Y2AuZnSi2 (P-6m2) was studied in DFT-LDA, where its unit-cell volume (Z = 1) equals 115.0 Å³.

Within GGA-PBEsol, ScLaBiFeO6 (No. 146) (remark: not the ground state) is found to have a unit-cell volume (hexagonal axes) of 382.7 Å³ and a number of atoms in the cell of 30.

Within GGA-PBE, CuInSn2P4 (No. 82) is found to have a unit-cell volume (16 atoms) of 390.6 Å³.

Within r²SCAN, Zr3Ni6Al2 (No. 187) is found to have a unit-cell volume of 158.6 Å³, a number of formula units Z of 1 and a volume per atom of 14.42 Å³.

Within SevenNet-l3i5 (machine-learned potential), NiPd3Pt2Si3 (No. 38) is found to have a unit-cell volume (Z = 2) of 253.8 Å³.

Within r²SCAN, Ra2Pt2SiP (P21) is found to have a unit-cell volume (Z = 2) of 303.0 Å³ and a volume per atom of 25.25 Å³.

Within r2SCANh, W10O29 (P2/m) is found to have a unit-cell volume (Z = 2) of 1067 Å³.

MgZnTe2 (No. 156) was studied in optB86b-vdW, where its unit-cell volume equals 122.7 Å³ and its number of formula units Z equals 1.

Within GGA-PBEsol, Sr2Hf2O5Te (No. 97) is found to have a unit-cell volume of 328.4 Å³ and a number of formula units Z of 2.

Ga2SnGeS6 (No. 43) was studied in BEEF-vdW, where its unit-cell volume equals 4098 Å³ and its number of formula units Z equals 16.

Within r²SCAN, TiO (No. 189) is found to have a unit-cell volume of 61.55 Å³ and a number of atoms in the cell of 6.

BaZn2Al (No. 166) was studied in GGA-PBEsol, where its unit-cell volume (hexagonal axes, Z = 3) equals 290.8 Å³ and its volume per atom equals 24.24 Å³.